Computed values

Formula	Symmetry	Method	Unit cell volume (12 atoms) [Å³]	Volume per atom [Å³]
Ag1 Al9 Cu1 Ir1	P4mm	DFT-PBEsol	181.3	15.11